LiBaScSe3 (Cmcm, orthorhombic)
functional: r²SCAN
electron effective mass m*: 0.58 m_e

KNH2SO3 (Pbcm, orthorhombic)
functional: r²SCAN
electron effective mass m*: 0.54 m_e

coesite (SiO2)
functional: PBEsol
electron effective mass m*: 0.47 m_e
measured: SiO2 (amorphous): electron mass 0.5 m_e (film, tunnelling effective mass, thermally grown thin oxide, Fowler-Nordheim tunnelling)

CdHgC4N4Se3S (P1, triclinic)
functional: r²SCAN
electron effective mass m*: 1.23 m_e

rhombohedral Al4C3 (R-3m), +1.2% shear strain between [1-100] and [11-20]
functional: HSE06
remark: doubtful
electron effective mass m*: 0.34 m_e

Ba3V2O8 (R-3m)
functional: PBEsol
remark: doubtful
electron effective mass m*: 1.89 m_e

Tl2PbFeBr6 (P-1, triclinic)
functional: r2SCAN+U+rVV10
electron effective mass m*: 1.60 m_e

Cs2TeCl4Br2 (I4/mmm, tetragonal)
functional: LAK
electron effective mass m*: 0.53 m_e